formula; symmetry; functional; result
AlB2-type B2Zr; P6/mmm; HSE12s; "cell volume V 30.39 Å³; number of formula units Z 1"
rock-salt SnSe; Fm-3m; optPBE-vdW; "unit cell volume 226.9 Å³; number of atoms in the cell 8"
PbS2Se2Zn3; Cmm2; DFT (PBEsol); volume of the conventional unit cell (Z = 2) 370.5 Å³
Co2Lu3Mg3Y; Pm; PET-OMat-S (machine-learned potential); "volume of the unit cell 206.8 Å³; number of formula units Z 1"
BaCu2Mg; P63/mmc; PET-MAD-S 1.6 (machine-learned potential); "cell volume V 200.3 Å³; number of atoms in the cell 8"
Ga3LaO6; C2/c; HSE06 hybrid DFT; "conventional cell volume 492.0 Å³; number of formula units Z 4; volume per atom 12.30 Å³"
Cu2O6Se; P-1; r²SCAN+rVV10; unit cell volume (18 atoms) 223.2 Å³
Cl5In2Sc; C2/c; r²SCAN+rVV10; "volume of the conventional unit cell 850.9 Å³; number of formula units Z 4"